DFT results

orthorhombic YF₃ [Pnma, no. 62], silver interstitial by r²SCAN, against HSE06's band edges → donor ionization energy 3.04 eV, acceptor ionization energy ΔEA from the valence band edge 7.22 eV, distance of the deepest charge transition level from the closer band edge 3.04 eV
CuCdAlS3 [Cm], As on S's site by r²SCAN, against HSE06's band edges → donor ionization energy 1.64 eV, acceptor ionization energy ΔEA from the valence band edge 1.12 eV, distance of the deepest charge transition level from the closer band edge 0.81 eV, defect luminescence band maximum 0.94 eV, classical capture barrier height in the configuration coordinate diagram 1.26 eV
zinc-blende InP [F4̄3m, no. 216], fluorine interstitial by r²SCAN, against HSE06's band edges → donor ionization energy 1.18 eV, acceptor ionization energy ΔEA from the valence band edge 0.17 eV, distance of the deepest charge transition level from the closer band edge 0.17 eV
MgZn₂S₃ [Cmc2₁, no. 36], potassium interstitial by r²SCAN, against HSE06's band edges → donor ionization energy 0.19 eV, distance of the deepest charge transition level from the closer band edge 0.19 eV
Ga8SbAs7 [F-43m], interstitial Cl by r²SCAN, against HSE06's band edges → donor ionization energy 0.33 eV, acceptor ionization energy ΔEA from the valence band edge 0.58 eV, distance of the deepest charge transition level from the closer band edge 0.33 eV
CoSb2-type IrN₂, phosphorus interstitial by r²SCAN, against HSE06's band edges → donor ionization energy 0.46 eV, distance of the deepest charge transition level from the closer band edge 0.46 eV
layered perovskite La₂Ti₂O₇ [P2₁, no. 4], palladium dopant on a titanium site by r²SCAN, against HSE06's band edges → donor ionization energy 3.49 eV, acceptor ionization energy ΔEA from the valence band edge 2.65 eV, distance of the deepest charge transition level from the closer band edge 1.84 eV